{"compound": "C5H5N9", "space_group": "P-1", "method": "r2SCAN+rVV10", "energy above hull [meV/atom]": 358, "cohesive energy [eV/atom]": 4.72, "density [g/cm³]": 1.70}
{"compound": "MnTi3Sb2(PO4)6", "space_group": "P1", "method": "r2SCAN+U", "site moments (Mn) [μB]": 4.12}
{"compound": "CaMgB14", "space_group": "Imma", "method": "DFT-r2SCAN", "mean Bader charge (Ca) [e]": 1.45, "mean Bader charge (Mg) [e]": 1.68, "mean Bader charge (B) [e]": -0.22}
{"compound": "YScB2O6", "space_group": "P-1", "method": "DFT-r2SCAN", "shear modulus [GPa]": 98, "Young's modulus [GPa]": 248}
{"compound": "YSc3S6", "space_group": "P21/m", "system": "for T = 300 K", "method": "DFT-r2SCAN", "lattice thermal conductivity within one 100 nm grain (a) [W/(m K)]": 1.5, "lattice thermal conductivity within one 100 nm grain (b) [W/(m K)]": 3.7, "lattice thermal conductivity within one 100 nm grain (c) [W/(m K)]": 2.1}
{"compound": "Cd(NH3)2Br2", "space_group": "C2/m", "method": "r2SCAN+rVV10", "computed band gap [eV]": 3.79}
{"compound": "Fr2ZnF4", "space_group": "I4/mmm", "method": "DFT-r2SCAN", "mean Bader charge (Fr) [e]": 0.92, "mean Bader charge (Zn) [e]": 1.49, "mean Bader charge (F) [e]": -0.83}
{"compound": "Ag4NiTe4", "space_group": "Pca21", "method": "r2SCAN+rVV10", "density [g/cm³]": 8.27, "energy above competing phases [meV/atom]": 47, "cohesive energy [eV/atom]": 3.16, "states at Fermi level [per eV per atom]": 0.21}
{"compound": "Eu2FeSbO6", "space_group": "C2/m", "method": "DFT-HSE06", "computed band gap [eV]": 0.00}
{"compound": "Sr2MgAsP", "space_group": "Cmc21", "method": "r2SCAN+rVV10", "field gradient Vzz (Mg) [×10²¹ V/m²]": 0.77, "field gradient's asymmetry (Mg)": 0.88, "quadrupole coupling size (Mg) [MHz]": 3.68, "highest NQR line (Mg) [MHz]": 0.993, "field gradient Vzz (As) [×10²¹ V/m²]": -4.80, "field gradient's asymmetry (As)": 0.29}
{"compound": "Ca4BiSbS", "space_group": "I4mm", "method": "r2SCAN+rVV10", "remark": "has imaginary modes; without LO-TO splitting", "highest zone-center phonon frequency [cm-1]": 429}
{"compound": "MnFe14Ir", "space_group": "Cmmm", "method": "r2SCAN + SOC", "spin magnetisation [T]": 2.51}
{"compound": "La8Sb4AsTe3", "space_group": "R-3m", "method": "r2SCAN+rVV10", "electrons per atom (filled shells, La 5d)": 2.0, "electrons per atom (filled shells, La 4f)": 0.2, "band centre from the Fermi level (filled shells, La 4f) [eV]": -2.00, "electrons per atom (filled shells, Sb 5s)": 1.5, "band centre from the Fermi level (filled shells, Sb 5s) [eV]": -9.17, "electrons per atom (filled shells, Sb 5p)": 3.7}
{"compound": "Cs2OsCl5Br", "space_group": "I4mm", "system": "(100) surface, 14.6 Å film", "method": "DFT-r2SCAN", "remark": "doubtful: the reference from which the result counts may be unsound", "surface energy [J/m2]": 0.09}
{"compound": "orthorhombic Sr2SnS4(010)/HfO2(110) (Pca21)", "method": "r2SCAN+rVV10 with HSE06 band edges", "valence offset (film less substrate) [eV]": 1.05, "conduction offset (film less substrate) [eV]": -1.41}
{"compound": "FeRh2Ir9", "space_group": "P4/mmm", "method": "DFT-r2SCAN", "remark": "metallic, and in good metals electrons carry most of the heat", "bulk over shear modulus": 1.69, "longitudinal sound speed [km/s]": 5.53, "transverse sound speed [km/s]": 3.18, "mean sound speed [km/s]": 3.53, "Debye temperature [K]": 437, "minimum lattice thermal conductivity [W/(m K)]": 1.1}